Si3C5 [No. 215]; revTPSS (remark: doubtful: it includes the strain energy of another functional's geometry); mixing energy relative to Si and C in the Fd-3m structure 82.03 meV per atom
Si3C [P-4m2]; Tersoff (force field) (remark: doubtful: the cell and its end members may not have kept one structure); mixing energy relative to Si and C in the Fd-3m structure 155.6 meV per atom